Calculated properties

Formula & Space group & Method & Bulk modulus [GPa] \\
\hline
trigonal Pb$_{2}$ZnTe$_{3}$ & P$\bar{3}$m1, No. 164 & PBEsol & 49 \\
cubic Sc$_{3}$MgN & Pm$\bar{3}$m, No. 221 & PBE & 91 \\
trigonal Sr$_{2}$RhC$_{2}$ & P$\bar{3}$m1, No. 164 & r2SCAN & 68 \\
tetragonal Li$_{3}$UO$_{4}$ & I4/mmm, No. 139 & r2SCAN & 104 \\
Cu3Fe4ScO12 & Im-3 & r2SCAN+U & 213 \\
half-Heusler TiIrSb & - & LDA & 182 \\
monoclinic V$_{3}$Co$_{5}$Ni$_{4}$ & C2/m, No. 12 & r2SCAN & 205 \\
cubic LuRu & Pm$\bar{3}$m, No. 221 & PET-OMAD-S (machine-learned potential) & 131 \\
Rb2O6IBr & R3m & PET-OMAD-S (machine-learned potential) & 20 \\
monoclinic MgB$_{2}$O$_{4}$ & C2/c, No. 15 & r2SCAN & 166 \\
rhombohedral GaAsO$_{3}$ & R$\bar{3}$, No. 148 & r2SCAN+rVV10 & 52 \\
NaLi5S3 & Imm2 & PET-OMat-S (machine-learned potential) & 36 \\
B2 NiBe & - & PBE & 185 \\
HfRu3 & Pm-3m & PBEsol & 258 \\
monoclinic Na$_{3}$Sm$_{2}$(BO$_{3}$)$_{3}$ & C2, No. 5 & r2SCAN & 100 \\
B2 AuMg & Pm$\bar{3}$m, No. 221 & PET-OMAD-S (machine-learned potential) & 86 \\